Computed values

* AgMoO6P [P21/c], F-on-O substitution (F_{O}), 4e (0.04, 0.16, 0.76), under optimal growth conditions for forming this defect: r²SCAN with HSE06 band edges charge-state +1 formation energy (EF at the VB maximum) -1.80 eV, charge-state 0 formation energy (EF at the VB maximum) 0.23 eV, charge-state -1 formation energy (EF at the VB maximum) 4.48 eV
* chalcopyrite BeSnAs2, Er on Sn's site, in the growth that favours it most: r²SCAN with HSE06 band edges charge-state +1 formation energy (EF at the VB maximum) 3.15 eV, charge-state 0 formation energy (EF at the VB maximum) 2.39 eV, charge-state -1 formation energy (EF at the VB maximum) 2.42 eV
* Ba2Nb2O7 [Cmc21], F on O's site, site 4a at 0 0.3 0.21, in the growth that favours it most: r²SCAN with HSE06 band edges charge-state +1 formation energy (EF at the VB maximum) -2.91 eV, charge-state -1 formation energy (EF at the VB maximum) 4.82 eV
* S3SeSr4 [C2/m], interstitial Sr (Sr_{i}), Δμ at the growth limit of lowest defect ΔHf: r²SCAN+rVV10 with HSE06 band edges (remark: further charges may be stable) charge-state +2 formation energy (EF at the VB maximum) -1.22 eV, charge-state +1 formation energy (EF at the VB maximum) 1.94 eV
* monoclinic AsSi, P-on-As substitution (P_{As}), 4i, frac. coords. 0.33 0 0.33, growth conditions minimizing the defect's E_form: r²SCAN+rVV10 with HSE06 band edges charge-state 0 formation energy (EF at the VB maximum) -0.01 eV
* BO12S3Y [C2/c], Si-on-B substitution (Si_{B}), Δμ at the growth limit of lowest defect ΔHf: r²SCAN with HSE06 band edges charge-state +1 formation energy (EF at the VB maximum) -1.39 eV, charge-state 0 formation energy (EF at the VB maximum) 3.44 eV, charge-state -1 formation energy (EF at the VB maximum) 6.98 eV
* monoclinic CaGa2O4, Ga vacancy (V_{Ga}), 4e (0.3, 0.1, 0.89), under optimal growth conditions for forming this defect: r²SCAN with HSE06 band edges (remark: further charges may be stable) charge-state -3 formation energy (EF at the VB maximum) 12.41 eV
* SrCuSbOSe2 [P21/m], Sn on Sb's site, in the growth that favours it most: r²SCAN with HSE06 band edges charge-state 0 formation energy (EF at the VB maximum) 1.20 eV, charge-state -1 formation energy (EF at the VB maximum) 1.25 eV
* Cu2S3SeSnZn [P1], interstitial H atom (H_{i}), Δμ at the growth limit of lowest defect ΔHf: r²SCAN with HSE06 band edges charge-state +1 formation energy (EF at the VB maximum) 0.92 eV, charge-state 0 formation energy (EF at the VB maximum) 2.06 eV, charge-state -1 formation energy (EF at the VB maximum) 2.88 eV
* 2H-AgCoO2 [P63/mmc], interstitial H, in the growth that favours it most: r²SCAN with HSE06 band edges charge-state +1 formation energy (EF at the VB maximum) 0.37 eV, charge-state 0 formation energy (EF at the VB maximum) 2.52 eV, charge-state -1 formation energy (EF at the VB maximum) 5.78 eV
* NbO3Rb [P4mm], Ba-on-Rb substitution (Ba_{Rb}), Δμ at the growth limit of lowest defect ΔHf: r²SCAN with HSE06 band edges (remark: further charges may be stable) charge-state +1 formation energy (EF at the VB maximum) -2.62 eV, charge-state 0 formation energy (EF at the VB maximum) 0.43 eV
* Sr2ZnSbP [P21/m], La on Sr's site, site 2e at 0.23 0.25 0.97, in the growth that favours it most: r²SCAN+rVV10 with HSE06 band edges charge-state +1 formation energy (EF at the VB maximum) 0.01 eV, charge-state 0 formation energy (EF at the VB maximum) 0.81 eV
* C10H8N6Se2Zn [Cmce], S-on-N substitution (S_{N}), 8f site at (0, 0.1, 0.86), in equilibrium with the host's decomposition products: r²SCAN+rVV10 with HSE06 band edges charge-state 0 formation energy (EF at the VB maximum) 1.80 eV, charge-state -1 formation energy (EF at the VB maximum) 4.12 eV
* CdSbS2Cl [Pnma], Li on Cd's site, in the growth that favours it most: r²SCAN with HSE06 band edges charge-state 0 formation energy (EF at the VB maximum) 1.31 eV, charge-state -1 formation energy (EF at the VB maximum) 1.35 eV
* Ba3O7Ti2 [Fmm2], F-on-O substitution (F_{O}), Wyckoff position 8c at (0, 0.19, 0.51), growth conditions giving the defect its lowest formation energy: r²SCAN with HSE06 band edges (remark: further charges may be stable) charge-state +1 formation energy (EF at the VB maximum) -3.54 eV
* FMgSbSr [P4/nmm], O-on-F substitution (O_{F}), Δμ at the growth limit of lowest defect ΔHf: r²SCAN with HSE06 band edges charge-state 0 formation energy (EF at the VB maximum) 1.93 eV, charge-state -1 formation energy (EF at the VB maximum) 1.96 eV
* DySe2Tl [R-3m], Dy-on-Tl antisite (Dy_{Tl}), Δμ at the growth limit of lowest defect ΔHf: r²SCAN+rVV10 with HSE06 band edges (remark: further charges may be stable) charge-state +2 formation energy (EF at the VB maximum) -0.06 eV, charge-state +1 formation energy (EF at the VB maximum) 1.27 eV, charge-state 0 formation energy (EF at the VB maximum) 2.81 eV
* AgBiS2 [R-3m], Pb-on-Bi substitution (Pb_{Bi}), Δμ at the growth limit of lowest defect ΔHf: r²SCAN with HSE06 band edges charge-state 0 formation energy (EF at the VB maximum) 0.50 eV, charge-state -1 formation energy (EF at the VB maximum) 0.50 eV
* GaLa3O6 [Cmc21], interstitial Ga (Ga_{i}), Δμ at the growth limit of lowest defect ΔHf: r²SCAN with HSE06 band edges (remark: further charges may be stable) charge-state +3 formation energy (EF at the VB maximum) -5.72 eV, charge-state +2 formation energy (EF at the VB maximum) -2.57 eV, charge-state +1 formation energy (EF at the VB maximum) 0.18 eV, charge-state 0 formation energy (EF at the VB maximum) 4.34 eV, charge-state -1 formation energy (EF at the VB maximum) 8.41 eV, charge-state -2 formation energy (EF at the VB maximum) 12.44 eV
* SrZn2As2 [P-3m1], Fe on Zn's site, in the growth that favours it most: r²SCAN with HSE06 band edges charge-state +1 formation energy (EF at the VB maximum) 0.31 eV, charge-state 0 formation energy (EF at the VB maximum) 0.48 eV, charge-state -1 formation energy (EF at the VB maximum) 1.33 eV, charge-state -2 formation energy (EF at the VB maximum) 3.12 eV
* B2Ca3N4 [Pnnm], N vacancy (V_{N}), 8h position, fractional coordinates 0.23, 0.41, 0.16, optimal growth conditions for forming this defect: r²SCAN with HSE06 band edges (remark: further charges may be stable) charge-state +1 formation energy (EF at the VB maximum) -1.67 eV
* BaCuSeTe2Y [Cmcm], K-on-Ba substitution (K_{Ba}), Δμ at the growth limit of lowest defect ΔHf: r²SCAN+rVV10 with HSE06 band edges charge-state 0 formation energy (EF at the VB maximum) 0.67 eV, charge-state -1 formation energy (EF at the VB maximum) 0.70 eV
* NaO8Ta3 [Ibam], Ta vacancy (V_{Ta}), Wyckoff position 8j (0.24, 0.26, 0), chemical potential limit giving the lowest defect formation energy: r²SCAN with HSE06 band edges (remark: further charges may be stable) charge-state -3 formation energy (EF at the VB maximum) 13.20 eV, charge-state -4 formation energy (EF at the VB maximum) 15.81 eV, charge-state -5 formation energy (EF at the VB maximum) 17.66 eV
* Al2Se2Te [I41md], N-on-Se substitution (N_{Se}), Δμ at the growth limit of lowest defect ΔHf: r²SCAN+rVV10 with HSE06 band edges (remark: further charges may be stable) charge-state 0 formation energy (EF at the VB maximum) 2.28 eV, charge-state -1 formation energy (EF at the VB maximum) 2.97 eV